Within r2SCAN, EuMnCoP2 [I-4m2] (remark: doubtful: it relaxed to a cell whose proportions differ from the given one's by over 8%) is found to have an atomic volume of 16.7 A^3/atom.

Within r2SCAN, MgWO4 [Pbcn] (300 K) is found to have a grain-interior phonon thermal conductivity parallel to a at 100 nm grain size of 4.3 W m-1 K-1, a lattice contribution to the thermal conductivity along b within one grain of size 100 nm of 3.9 W m-1 K-1 and a c-axis lattice thermal conductivity of a single 100 nm grain of 3.9 W m-1 K-1.

Within r2SCAN+U, VF3 [P21/c] is found to have a Curie transition temperature of 50 K, a mean-field critical temperature of 71 K, a θ_CW of 71 K, a spin wave (SW) bandwidth W_SW of 38 meV, a spin wave stiffness parameter D_sw of 40 meV Å² and an A_ex of 0.63 pJ/m.

La2Pd8Sb [Amm2] was studied in r2SCAN, where its principal EFG component V_zz at the La site equals -4.11 ×10²¹ V/m², its η of the EFG at La equals 0.99, its La quadrupolar coupling magnitude equals 20.5 MHz, its highest La NQR frequency equals 3.93 MHz, its principal EFG component V_zz at the Sb site equals 5.65 ×10²¹ V/m² and its η of the EFG at Sb equals 0.72.

Ge substituting for Sn in Cu2HgSnTe4 [I-42m] (1 in 4) was studied in LDA, where its computed HOMO-LUMO energy gap ΔE_HL equals 0.000 eV.

N_O in AgZn2GaO4 [I-42m] (host decomposition products as atomic reservoirs) was studied in r2SCAN with HSE06 band edges (remark: further charges may be stable), where its formation energy ΔE_f with the Fermi level at the center of the bandgap equals 4.41 eV.

Within r2SCAN+rVV10, Cs2KGaCl6 [Fm-3m] is found to have a hull distance of 16 meV atom⁻¹, a cohesive energy of 3.35 eV per atom and a theoretical density of 3.28 g cm⁻³.

Within optB88-vdW, Ti2C [P-3m1] is found to have a density of states N(E) averaged over approximately E_F ± 0.4 eV of 0.905 states/eV per atom.

BiInS2 [C2/m] was studied in r2SCAN+rVV10 (remark: without LO-TO splitting), where its highest-frequency Γ mode without LO–TO splitting equals 326 cm⁻¹.

PtAgBi2 [P-3m1] was studied in WC, where its density of states N(E) averaged over approximately E_F ± 0.4 eV equals 0.382 states/eV per atom.

Within r2SCAN+rVV10, glassy SiMgON (24.2 at.% Si, 17.5 at.% Mg, 43.1 at.% O and 15.2 at.% N) (remark: a learned potential made the glass) is found to have a mass per unit volume of 2.81 g cm⁻³.

Zr4CoPt [I422] was studied in r2SCAN, where its d ln μ/d ln V of the magnetic moment μ equals 4.26 and its bulk modulus B equals 123 GPa.

Within r2SCAN with HSE06 band edges, Ba_In in Ba2InO3F [P4/nmm] (remark: further charges may be stable) is found to have a 0–0 transition energy for electron capture starting from charge state 0 of 2.61 eV, a reorganisation energy λ for electron capture by a centre of charge 0 of 0.75 eV, a mean phonon energy E_ph for capture of an electron by the 0 charge state of 40 meV, a classical CC-diagram barrier to nonradiative electron trapping by a defect of charge 0 of 1.15 eV, a peak photon energy emitted if electron capture by the 0 charge state is radiative of 1.86 eV and an emission FWHM at room temperature for electron capture in charge state 0 of 0.51 eV.

Ba2Pd6SiP [R-3m] was studied in r2SCAN, where its atomic volume equals 20.6 A^3/atom.

CsIrPoO6 [Imma] was studied in HSE06, where its computed band-gap energy equals 0.13 eV.

SrCu2SeS [Cmcm] was studied in r2SCAN, where its average Sr Bader charge equals 1.50 e, its average Cu Bader charge equals 0.35 e, its average Se Bader charge equals -0.92 e and its average S Bader charge equals -1.28 e.

LaCr2Al20 [Fd-3m] was studied in r2SCAN, where its R(450 nm) equals 63 %, its R(550 nm) equals 70 %, its R(633 nm) equals 72 % and its R(650 nm) equals 73 %.

Within r2SCAN+rVV10, KAuZrTe3 [P21/m] is found to have a Zr quadrupolar coupling magnitude of 19.8 MHz and a highest Zr NQR frequency of 5.89 MHz.

Hf2TaNbGe2 [P-4m2] was studied in MS1, where its density of states N(E) averaged over approximately E_F ± 0.2 eV equals 0.357 states/eV per atom.

amorphous Ta44Si37Hf19 oxide was studied in r2SCAN+rVV10 (remark: a learned potential made the glass), where its mass per unit volume equals 5.89 g cm⁻³.

Within r2SCAN, MgSi(BO3)2 [R-3] is found to have a r2SCAN electronic dielectric constant of 2.98.

Sc12Ni6Bi [Im-3] was studied in r2SCAN, where its number of 6p electrons per bismuth atom in filled states equals 4.1 and its centroid of the occupied Bi 6p PDOS (E_F = 0) equals -3.34 eV.

Y2Se3 [R-3c] (lattice parameters set to La2Se3 values) was studied in r2SCAN, where its minimum optical phonon frequency ω_min at the Γ point (imaginary modes negative) equals 73.51 cm⁻¹, its orientationally averaged electronic relative permittivity ε_r,∞ equals 5.952, its orientationally averaged refractive index in the long-wavelength limit equals 2.440 and its linear birefringence (e-ray index minus o-ray index) equals -0.004.

A (10-10) slab of BaZn [P63/mmc] (t_film = 12.0 Å) was studied in AM05 (remark: doubtful: it includes the strain energy of another functional's geometry), where its γ_surf equals 0.83 J m⁻².

Within rMS-RPBEl, Ta3In [P4/mmm] is found to have an atomic volume of 18.6 A^3/atom.

Within r2SCAN+U shifted to the HSE06 gap, NbMo2O6 [P42nm] is found to have a long-wavelength refractive index of 2.76, an electronic part of the relative permittivity (ε_el) of 7.63, a refractive index at a wavelength of 589 nm of 1.86, a Δn(λ → ∞) of 0.150, a double refraction for 589 nm light of 1.036 and a direct absorption onset at α = 1 μm⁻¹ of 1.25 eV.

Within r2SCAN, Li3Tb2TmSe6 [C2/m] is found to have an atomic volume of 23.0 A^3/atom.

Within r2SCAN+rVV10, Sb2SiTe4 [R-3m] is found to have a modulus of rigidity of 25.1 GPa, a Young's modulus (Y) of 60.3 GPa, a transverse contraction ratio of 0.20, a theoretical density of 6.12 g cm⁻³, a bulk modulus B of 31.6 GPa and an A_U of 1.4.

Li2CaGeO4 [I-42m] was studied in r2SCAN, where its hydrostatic pressure coefficient of the energy gap equals 46.6 meV/GPa, its computed dE_g/d ln V equals -4.01 eV, its computed logarithmic volume derivative of the minimum direct bandgap equals -4.86 eV and its bulk modulus B equals 85.9 GPa.

Ca2TiNbN4 [P2/m] was studied in r2SCAN, where its unscreened Drude plasma energy equals 4.09 eV, its lowest principal unscreened plasma frequency equals 3.73 eV, its energy of the lowest-lying plasmon equals 1.32 eV, its width of the transparent window on the high-energy side of the plasmon equals 0.41 eV, its solar absorptivity of the opaque material equals 61 % and its visible transmittance T_vis at a film thickness of 10 nm equals 54 %.

Neutral V_B in CaRh3B2 [P6/mmm] (B-rich growth conditions) was studied in r2SCAN, where its formation energy equals 0.98 eV.

Mo2Rh3Ni [P-6m2] was studied in PBEsol, where its minimum optical phonon frequency ω_min at the Γ point (imaginary modes negative) equals 70.45 cm⁻¹.